First-principles data

Crystal; Space group; Functional; Remark; Magnetic moment per formula unit [μB]
Ca3 Mo2 O7; Cc, #9; r²SCAN+U; -; 0.00
Ba2 Cd1 Fe2 O6 Sr1; C2/m, #12; vdW-DF-cx; another spin order may be lower; 6.55
Hf1 Mo3 O6; P6_3/mcm, #193; r²SCAN; -; 0.00
CsAlGe2O6; I41/a; r²SCAN+rVV10; -; 0.00
Ir3 Nb1; Pm-3m, #221; r²SCAN; -; 0.00
Cl6 In1 K1 Pd1; P312, #149; r²SCAN+rVV10; -; 0.00
In3 Se11 W4; P321, #150; vdW-DF3-opt2; -; 0.00
B2 Be1 Na2 O5; C2/c, #15; r²SCAN; -; 0.00
CsWF7 (cesium heptafluorotungstate(VI)); R3, #146; r²SCAN; -; 0.00
Fe3 Ir8; C2/m, #12; r²SCAN; -; 9.54
PuRu; Pm-3m; r²SCAN; doubtful; 4.33
Sc4FeCo3; P4/mmm; rMS-RPBEl; -; 0.45
NaTlFe2S4; C2; mTASK; -; 0.00
Al1 Cd1 Sb1 Se1; R3m, #160; HSE06; -; 0.00
Bi1 O4 Y1; P2/c, #13; r²SCAN; -; 0.00
SmRu2Al10; Cmcm; r²SCAN; 4f moments left out; 0.00
Co1 Fe3; Cmmm, #65; LDA; -; 8.90
Ge3 Mg2 O8; P4_332, #212; r²SCAN; -; 0.00
Cu3 In1 Se5 Sn1; P1, #1; r²SCAN+rVV10; -; 0.00
F4 Mn1 V1; Cmmm, #65; r²SCAN+U; -; 2.00
Ca2 La2 Y3; Cmmm, #65; r²SCAN; -; 0.00
NaYVO4; P-421m; HSE06; -; 0.00
BaV2O6 (barium metavanadate); C222, #21; r²SCAN; -; 0.00
La2Sn3O9; P63/mmc; HSE06; -; 0.00